crystal & symmetry & theory & remark & result \\
\hline
WTiSe4 & Cmmm & r²SCAN & - & unit cell volume 265.3 Å³; number of atoms in the cell 12 \\
Be3As2 & P-4m2 & r²SCAN & - & unit cell volume 73.45 Å³; number of atoms in the cell 5; volume per atom 14.69 Å³ \\
MoTaW2 & P2/m & r²SCAN & - & unit cell volume (Z = 1) 64.76 Å³; volume per atom 16.19 Å³ \\
TiW2 & P-3m1 & GGA-PBEsol & - & unit cell volume (3 atoms) 46.78 Å³ \\
CaMn2O8Si2 & P1 & PBE+U & - & unit cell volume (Z = 1) 168.5 Å³ \\
ClK2PPb & Cmmm & r²SCAN & doubtful: the k-mesh, or the interpolation on it, may be too coarse & unit cell volume 334.6 Å³; number of atoms in the cell 10 \\
K2Hg2BiSb & P-6m2 & MACE-MPA-0+D3(BJ) (machine-learned potential) & doubtful: it relaxed to a cell whose proportions differ from the given one's by over 8% & unit cell volume 197.9 Å³; number of atoms in the cell 6 \\
RuCo11 & Pmm2 & GGA-PBE & - & unit cell volume 133.9 Å³; number of formula units Z 1 \\
Ba6LaO7 & I4/mmm & SCAN & - & unit cell volume (28 atoms) 575.4 Å³ \\
white tin (tin) & - & GFN1-xTB (tight binding) & - & unit cell volume 89.05 Å³; number of atoms in the cell 4 \\
IrSr2Zn & R3m & DFT-LDA & - & unit cell volume (hexagonal axes, Z = 3) 354.0 Å³ \\
MgInGaHfO6 & R3 & r2SCAN+D3(BJ) & - & unit cell volume (hexagonal axes) 335.0 Å³; number of atoms in the cell 30; volume per atom 11.17 Å³ \\